Calculated properties

Calculations on hexagonal CdTe [P6<sub>3</sub>/mmc] with PBEsol yield a frequency of the lowest Γ-point optical mode (negative values denote imaginary frequencies) of 62.40 cm-1.
Calculations on orthorhombic Zn<sub>6</sub>MgSc<sub>5</sub> [Immm] with r2SCAN yield a superconducting transition temperature for μ* = 0.10 of 0.16 K and a superconducting transition temperature for μ* = 0.16 of 0.00 K.
Calculations on Al on the Ge site (Al<sub>Ge</sub>) in monoclinic Rb<sub>2</sub>GeS<sub>3</sub> [C2/m] with r2SCAN+rVV10 with HSE06 band edges yield an E<sub>ZPL</sub> (electron capture, initial charge 0) of 2.41 eV, a reorganization energy for electron capture by the q = 0 defect of 0.77 eV, a mean energy of the phonons coupled to electron capture by a center of charge 0 of 29 meV, a Huang–Rhys factor S (lower bound, electron capture, q = 0) of 26.9, a classical ΔE<sub>b</sub> for nonradiative electron capture at charge 0 of 0.87 eV and a luminescence peak if a centre of charge 0 captures an electron radiatively of 1.64 eV.
With mBJ, we obtain for trigonal Mg<sub>5</sub>CaSb<sub>4</sub> [P-3m1] a calculated minimum vertical band gap of 1.761 eV.
Calculations on N on the O site (N<sub>O</sub>) in orthorhombic Ga<sub>2</sub>CaO<sub>4</sub> [Pna2<sub>1</sub>] (Wyckoff position 4a at (0.09, 0.13, 0.52), chemical potentials most favourable to the defect) with r2SCAN with HSE06 band edges yield a formation energy at the VBM for charge state +3 of -2.22 eV, a formation energy at the VBM for charge state +2 of -1.13 eV, a formation energy at the VBM for charge state 0 of 2.54 eV and a formation energy at the VBM for charge state -1 of 5.31 eV.
Calculations on cubic Al<sub>12</sub>PtLa<sub>4</sub> [Im-3m] with r2SCAN yield a density of states at the Fermi energy of 0.22 per eV per atom.
Calculations on CaNiRuSi2 [I-4m2] with r2SCAN yield a stiffness matrix element C<sub>11</sub> of 237 GPa, a stiffness matrix element C<sub>12</sub> of 94.8 GPa, a stiffness matrix element C<sub>13</sub> of 71.3 GPa, a stiffness matrix element C<sub>33</sub> of 180 GPa, a stiffness matrix element C<sub>44</sub> of 84.3 GPa and a stiffness matrix element C<sub>66</sub> of 112 GPa.
Calculations on calcite-type GaBO<sub>3</sub> (10-11) [R-3c] (terminated by a half-occupied layer of Ga over O, from the bulk band edges) with HSE06 yield a surface electron affinity χ of 3.45 eV.
With HSE06 with r2SCAN's spin-orbit shift, we obtain for WSe<sub>2</sub>/MoO<sub>3</sub> bilayer (remark: unreliable, as it has next to no gap) a calculated bandgap of MoO<sub>3</sub> of 3.04 eV.
With PBEsol, with the gap widened to HSE06's, we obtain for hexagonal ZnCsP [P6<sub>3</sub>/mmc] an electronic part of the relative permittivity after widening the bandgap to that of HSE06 of 7.9 and an ε<sub>static</sub> (E<sub>g</sub> widened to the HSE06 value) of 13.6.
Calculations on L10 PtMn (101) (terminated by PtMn over PtMn) with r2SCAN yield a change in distance of the outermost Pt atoms from the slab midplane on relaxation of -0.06 angstrom and a change in distance of the outermost Mn atoms from the slab midplane on relaxation of 0.07 angstrom.
Calculations on holes in AgTeSe3 [C2/m] with r2SCAN+SOC (remark: The undoped crystal's own electrons and holes change the coefficient by 10 μV/K or more up to 10²⁰ per cm³ at 300 K, up to 10²⁰ at 600 K and up to 10²¹ at 900 K, and the second set's often at heavier doping and lower temperature too. Those values, of which some even have their sign reversed, hang on the overlap, and on giving electrons and holes the same relaxation time. r2SCAN can close a real gap. HSE06 gives these bands a gap of 0.16 eV) yield a S (300 K, doping 1e+18 cm⁻³) of -16 uV/K, a S (300 K, doping 1e+19 cm⁻³) of -8 uV/K, a S (300 K, doping 1e+20 cm⁻³) of 48 uV/K and a S (300 K, doping 1e+21 cm⁻³) of 20 uV/K.
Calculations on a missing Se atom (v<sub>Se</sub>) in trigonal Bi<sub>4</sub>GeSe<sub>7</sub> [P-3m1] (crystallographic site 2d, x/a = 1/3, y/b = 2/3, z/c = 0.65) with r2SCAN+rVV10 with HSE06 band edges (remark: By its imaginary polar vibration the perfect crystal would distort at 0 K, and these numbers are for the undistorted form) yield an unpaired-spin count for q = +2 of 0.00, an unpaired-spin count for q = +1 of 1 and an unpaired-spin count for q = 0 of 0.00.
Calculations on NdOsO4 [Pna21] with r2SCAN (remark: 4f levels left out; 4f moments left out) yield a pressure coefficient of the band gap dE_g/dP of 0.7 meV/GPa, a calculated bandgap volume deformation potential α<sub>V</sub> of -0.13 eV, a calculated logarithmic volume derivative of the minimum direct bandgap of -0.27 eV, a logarithmic volume derivative of the magnetic moment of 0.26 and a K of 172 GPa.
Calculations on tetragonal Bi<sub>2</sub>GaBa [P4/mmm] with r2SCAN+rVV10 yield a DOS at E<sub>F</sub> with SOC of 0.32 per eV per atom.
With r2SCAN, we obtain for orthorhombic GaCoEr [Pnma] an unscreened plasma energy of the conduction electrons of 2.46 eV, a lowest bare plasma energy over all polarisations of 1.90 eV, a position of the lowest plasmon resonance of 14.46 eV, an opaque-surface solar absorptance α<sub>sol</sub> of 45 %, a VLT (10 nm film) of 26 % and a width of the energy range where the principal components of Re ε differ in sign of 0.00 eV.
Calculations on rhombohedral HgCdS<sub>2</sub> [R3m] (at 4.5 GPa) with HSE06 yield a volume per atom of 24.1 A^3/atom.
Calculations on monoclinic SrEuCN<sub>2</sub>I<sub>2</sub> [Cm] with r2SCAN yield a saturation magnetisation μ_0M_s of 0.40 T.
With r2SCAN, we obtain for monoclinic Ga<sub>3</sub>O<sub>3</sub>N [Pm] a density-of-states mass of conduction electrons of 0.26 m_e, a conduction band effective density of states N<sub>c</sub> at 300 K of 3.4e+18 per cm³, an E<sub>CB2</sub> − E<sub>CB1</sub> of 2.53 eV, a m<sub>h</sub> of 5.6 m_e, a hole density-of-states effective mass of 7.5 m_e and an effective valence band density of states (300 K) of 5.2e+20 per cm³.
Calculations on monoclinic Mn<sub>3</sub>SiSe<sub>5</sub> [P2<sub>1</sub>/c] with r2SCAN+rVV10 yield a magnetic moment per atom of 0.00 μB/atom.
With r2SCAN, we obtain for tetragonal GaPt<sub>2</sub>LaGe [P4/nmm] a width of the energy range where the principal components of Re ε differ in sign of 0.00 eV and an average imaginary part of the interband relative permittivity (800–2500 nm) of 36.
Calculations on LaAgIn5 [P4/mmm] with vdW-DF3-opt1 yield a volume per atom of 25.2 A^3/atom.
Calculations on orthorhombic Rh<sub>2</sub>NiMn<sub>3</sub>As<sub>3</sub> [Amm2] with r2SCAN yield an intraband plasma frequency of 2.13 eV, a Fermi velocity v<sub>F</sub> (rms) of 2.48 ×10⁵ m/s, an interconnect figure of merit ρλ of 28.7 ×10⁻¹⁶ Ω m², a minimum plasma frequency of 1.49 eV, a Drude plasma energy (maximum over directions) of 2.43 eV and a best-axis ρλ of 21.6 ×10⁻¹⁶ Ω m².
Calculations on tetragonal ZnCdMg<sub>6</sub>O<sub>8</sub> [P4/mmm] with r2SCAN yield a ΔE<sub>hull</sub> of 77 meV per atom, a cohesive energy E<sub>c</sub> of 4.73 eV atom⁻¹ and a ρ<sub>calc</sub> of 4.70 g/cm^3.
With r2SCAN, we obtain for WSi<sub>2</sub> on top of CdS(000-1) an interface energy per unit area of 1.63 J m-2.
Calculations on MgAl2Se4 [I-42m] (at 600 K) with r2SCAN+rVV10 yield a lattice thermal conductivity along the a axis of 7.0 W/(m K), a κ<sub>lat</sub> (b axis) of 7.0 W/(m K) and a lattice thermal conductivity along the c axis of 3.3 W/(m K).
Calculations on the (101) surface of TaS3 [P21/m] with r2SCAN+rVV10 yield a surface energy σ of 0.30 J m-2.
With r2SCAN+rVV10, we obtain for PdAgBr6 [C2/m] a mean density of states in a window of roughly ±0.2 eV centred on E<sub>F</sub> of 0.345 states/eV per atom.
With r2SCAN+U and HSE06, we obtain for triclinic CrMn<sub>2</sub>Pb<sub>2</sub>O<sub>9</sub> [P-1] an electronic contribution to the dielectric constant of 5.51, an ionic contribution to the dielectric constant of 18.7, a n of 2.35, a birefringence of 0.230, a reflectance in the transparent region below the gap of 0.162 and an electronic part of the polarisability (α<sub>el</sub>) of 26.3 Å³ per formula unit.
With r2SCAN, we obtain for tetragonal ZnCoRe<sub>2</sub> [P4mm] (in the Mn<sub>2</sub>CoZn lattice) a frequency of the lowest Γ-point optical mode (negative values denote imaginary frequencies) of 131.7 cm-1.
Calculations on TiAl3-type Ga<sub>3</sub>Nb with HSE06+SOC yield a σ<sub>aa</sub>/τ at zero doping and T = 300 K of 90 ×10¹⁸ per Ω m s, a σ<sub>aa</sub>/τ at zero doping and T = 600 K of 90 ×10¹⁸ per Ω m s, a σ<sub>aa</sub>/τ at zero doping and T = 900 K of 90 ×10¹⁸ per Ω m s, a σ<sub>c</sub>/τ (undoped, 300 K) of 70 ×10¹⁸ per Ω m s, a σ<sub>c</sub>/τ (undoped, 600 K) of 78 ×10¹⁸ per Ω m s and a σ<sub>c</sub>/τ (undoped, 900 K) of 88 ×10¹⁸ per Ω m s.
With r2SCAN, we obtain for Zr3Ni4Al2 [C2/m] a real part of the dielectric constant at a wavelength of 633 nm of -2.8 and a dielectric loss factor ε″ at 633 nm wavelength of 20.